| crystal | symmetry | theory | result |
|---|---|---|---|
| La5N4P | C2/m | PBE+D3 | volume of the unit cell 406.1 Å³; number of atoms in the cell 20; volume per atom 20.30 Å³ |
| PtGe2O6 | P-31m | r2SCAN | volume of the unit cell (Z = 1) 87.12 Å³ |
| SrAs2Se4 | P1 | PBEsol | volume of the unit cell 195.5 Å³; number of atoms in the cell 7 |
| Hf3Co2Si3 | Cmcm | PBE | volume of the unit cell 486.1 Å³; number of formula units Z 4 |
| ZrTa2W3 | P4/mmm | SevenNet-0 (machine-learned potential) | volume of the unit cell (6 atoms) 106.2 Å³; volume per atom 17.71 Å³ |
| SnZn2SiAs4 | I-4 | r2SCAN | volume of the unit cell (16 atoms) 373.1 Å³ |
| Hg2MgS2Se | P3m1 | PBEsol | volume of the unit cell (6 atoms) 153.9 Å³ |
| wurtzite cadmium sulphide | P63mc | PBEsol | volume of the unit cell (Z = 2) 99.30 Å³ |